tantalum niobium tungsten carbide TaNb₂WC₄ [#160], R3m chemical order, 10% hetero-pairs by HSE06 (remark: doubtful: it includes the strain energy of another functional's geometry) => ΔE relative to the R3m ordered structure (20% unlike pairs) 5.501 meV atom⁻¹